DFT-r2SCAN run on paraelectric LiNbO3 (space group R-3c) finished: total magnetic moment per formula unit = 0.00 μ_B
DFT-r2SCAN run on TaCrNi14 (space group P4/mmm) finished: total magnetic moment per formula unit = 5.78 μ_B
DFT-r2SCAN run on Cu4NiSi2S7 (space group P1) finished: total magnetic moment per formula unit = 0.00 μ_B
r2SCAN+U run on RbMnF6 (space group Fm-3m) finished: total magnetic moment per formula unit = 2.0 μ_B
DFT-r2SCAN run on Mg2CoH4 (space group Cmcm) finished: total magnetic moment per formula unit = 0.00 μ_B
DFT-r2SCAN run on V3In (space group Cmcm) finished: total magnetic moment per formula unit = 0.00 μ_B
DFT-r2SCAN run on K2NaLiBe2F8 (space group P-3m1) finished: total magnetic moment per formula unit = 0.00 μ_B
DFT-r2SCAN run on Sc6Zn5Ge (space group Cmmm) finished: total magnetic moment per formula unit = 0.00 μ_B
DFT-r2SCAN run on AgCoMnO4 (space group Pnma) (remark: another spin order may be lower) finished: total magnetic moment per formula unit = 1.00 μ_B
r2SCAN+U run on LiLa3Mn2O9 (space group P-3c1) finished: total magnetic moment per formula unit = 0.00 μ_B
DFT-r2SCAN run on Rb2YCu3F12 (space group C2) finished: total magnetic moment per formula unit = 0.00 μ_B
PBE+U run on K2V9O19 (space group C2/m) (remark: another spin order may be lower) finished: total magnetic moment per formula unit = 9.0 μ_B